- K₅TcO₄F₂ [Amm2, no. 38]: r2SCAN volume 19.5 Å³ per atom
- Ti5GeSb3 [P63/mcm]: r2SCAN interband ε2 (3 eV) 13, interband ε2 (5 eV) 11
- ZrGa3 [I4/mmm]: r2SCAN mean Bader basin volume (Zr) 15.0 Å³, mean Bader basin volume (Ga) 17.9 Å³
- MnGaAl₂ [I4/mmm, no. 139]: r2SCAN bulk modulus 86 GPa
- Pd₆Ag₅Sn [P2/m, no. 10]: r2SCAN colour CIELAB (L*) 81, colour CIELAB (a*) 2, colour CIELAB (b*) 5, colour CIELAB (C*) 5
- Mg₂ZnWN₄ [I4̄2m, no. 121]: r2SCAN quadrupole coupling size (Zn) 9.15 MHz, highest NQR line (Zn) 2.74 MHz, field gradient Vzz (W) 5.54 ×10²¹ V/m², field gradient's asymmetry (W) 0.00, field gradient Vzz (N) 1.99 ×10²¹ V/m², field gradient's asymmetry (N) 0.02
- Mn₂CoAl [F4̄3m, no. 216], (110) biaxial strain, ε∥ = +3%, ε⊥ = 0: PET-OMat-S+D3(BJ) (machine-learned potential) (remark: without LO-TO splitting) highest zone-center phonon 356 cm⁻¹
- VBr₃ (vanadium(III) bromide) [P1̄, no. 2], at T = 300 K: r²SCAN+U+rVV10 lattice thermal conductivity within one 100 nm grain (a) 2.3 W/(m K), lattice thermal conductivity within one 100 nm grain (b) 2.2 W/(m K), lattice thermal conductivity within one 100 nm grain (c) 0.94 W/(m K)
- Hf₂CoSi₂ [C2/m, no. 12], -1.5% (001) biaxial strain: BEEF-vdW computed band gap 0.00 eV
- Na4Sc3VO8 [R-3m]: HSE06 sizes of the largest moments within atomic spheres (V) 1.58 μB
- Na₂TiWO₆ [P4mm, no. 99]: r2SCAN quadrupole coupling size (Ti) 13.5 MHz, highest NQR line (Ti) 2.90 MHz, field gradient Vzz (W) 34.8 ×10²¹ V/m², field gradient's asymmetry (W) 0.00
- SrSiO3 [P-1], Si vacancy, site 2i at 0.38 0.66 0.71, in the growth that favours it most: r²SCAN with HSE06 band edges (remark: further charges may be stable) formation energy with Fermi level at valence band top (charge -4) 18.48 eV
- Rb₇Na₆Cu₃₀Au₁₄ [P4/mmm, no. 123]: r2SCAN magnetic moment 0.00 μB per atom
- K3MnO4 [P213]: r²SCAN+U electron effective mass 9.00 electron masses
- Hf₃NiPt₂GaAl₂ [Amm2, no. 38]: r2SCAN computed band gap 0.00 eV
- Cu3AuGe [Cmcm]: r2SCAN interband ε2 (3 eV) 12, interband ε2 (5 eV) 6.6
- TiIn₂ [P6/mmm, no. 191]: r2SCAN root-mean-square Fermi velocity 4.66 10⁵ m/s, plasma frequency along a 3.71 eV, plasma frequency along b 3.71 eV, plasma frequency along c 4.85 eV
- Y₄Ag₃Hg [P4/mmm, no. 123]: LDA computed band gap 0.00 eV
- TbPdGa₂ [Cmcm, no. 63], (110) surface, terminated by Tb over Pd: r2SCAN surface energy 1.47 J/m²
- RbLaZnS₃ [Cmcm, no. 63]: r²SCAN+rVV10 hole mass (along a) 0.77 m_e, hole mass (along b) 5.4 m_e, hole mass (along c) 20 m_e
- Mn₂VS₆ [C2/m, no. 12]: r²SCAN+rVV10 vibrational free energy (50 K) 45 meV/atom, vibrational free energy (100 K) 43 meV/atom, vibrational free energy (200 K) 31 meV/atom, vibrational free energy (298 K) 9 meV/atom, vibrational free energy (600 K) -97 meV/atom, vibrational free energy (1000 K) -296 meV/atom
- Li₃Cd₂AuO₆ [C2/m, no. 12]: r2SCAN electron effective mass 1.10 electron masses
- SrInAlTe₄ [P4/nbm, no. 125]: r²SCAN+SOC (remark: The undoped crystal's own electrons and holes change the coefficient by 10 μV/K or more up to 10¹⁸ per cm³ at 900 K, and the second set's often at heavier doping and lower temperature too. Those values hang on the gap, and on giving electrons and holes the same relaxation time. r2SCAN usually makes a gap too narrow. HSE06 gives these bands a gap of 1.27 eV) undoped Seebeck coefficient (600 K) -507 μV/K, undoped Seebeck coefficient (900 K) -379 μV/K
- Mo₂GaC [P6₃/mmc, no. 194], same cell size and shape as Hf₂GaC: r2SCAN mean distance to the nearest neighbour 2.400 Å, mean distance from the Mo site to its 3 nearest neighbours 2.184 Å